Formula	Space group	Case	Method	Remark	Result
β-Al0.25In0.25Ga1.5O3/β-Al0.75Ga1.25O3 on β-Al0.75Ga1.25O3(010)	-	-	a dielectric-dependent hybrid with spin–orbit coupling	this method failed a lab check: barrier for holes	valence band offset Ev(first layer) − Ev(second layer) 0.040 eV
Y2AgAu4Ga3	P-4m2	-	DFT-r2SCAN	-	ε2 at 0.5 eV excluding the intraband (Drude) term 94; ε2 at 0.75 eV excluding the intraband (Drude) term 52; ε2 at 1 eV excluding the intraband (Drude) term 28; ε2 at 1.25 eV excluding the intraband (Drude) term 16; ε2 at 1.5 eV excluding the intraband (Drude) term 17; ε2 at 2 eV excluding the intraband (Drude) term 8.6
Zr2Ta3Cr	R-3m	-1.2% uniaxial deformation along [1-100]	DFT-r2SCAN	-	DOS within ~0.2 eV of EF 1.404 states/eV per atom; energy difference ΔE with respect to the unstrained lattice 1.273 meV atom⁻¹; tension-positive uniaxial stress -1.702 GPa
In0.4375Al0.5625As0.8125P0.1875/indium phosphide interface, strained to InP (001)	-	-	HSE06 with spin–orbit coupling	-	conduction band offset Ec(second layer) − Ec(first layer) -0.374 eV; valence band offset Ev(first layer) − Ev(second layer) 0.130 eV; theoretical band gap of the first layer 1.629 eV; theoretical band gap of the second layer 1.384 eV
rhombohedral RbSmSe2(10-14)/orthorhombic Ba5Sb4(001) interface	-	-	r2SCAN+rVV10 with HSE06 band edges	4f levels left out	valence band offset Ev(film) − Ev(substrate) -1.89 eV; conduction band offset Ec(film) − Ec(substrate) -0.09 eV
Ca2Al3Se6	C2/m	-	PET-MAD-S 1.6 (machine-learned potential)	-	θD from the mean sound velocity 336.3 K
Li2Ca3NpO6	C2/m	-	DFT-r2SCAN	-	E above hull 67 meV atom⁻¹; cohesive energy 5.53 eV atom⁻¹; theoretical density 5.01 g/cc; E_form (SOC) -2.962 eV atom⁻¹
HgP2H4	Cc	-	DFT-r2SCAN	-	me* 0.63 m₀
TaPdAl	I4mm	-	DFT-r2SCAN	-	elastic shear modulus 88.0 GPa; Young's modulus of elasticity 229 GPa; Poisson's ratio 0.30; theoretical density 11.3 g/cc; bulk modulus −V(∂P/∂V) 190 GPa; universal anisotropy index A^U 0.47
PrSbTe	P4/nmm	-	r2SCAN+rVV10	-	theoretical density 7.15 g/cc
Ba2Zn3Si4	C2/m	-	DFT-r2SCAN	-	elastic shear modulus 40.7 GPa; Young's modulus of elasticity 100 GPa; Poisson's ratio 0.23; theoretical density 5.00 g/cc; bulk modulus −V(∂P/∂V) 61.2 GPa
YCu2Si2	I4/mmm	-	DFT-r2SCAN	without LO-TO splitting	top zone-centre optical mode 448 1/cm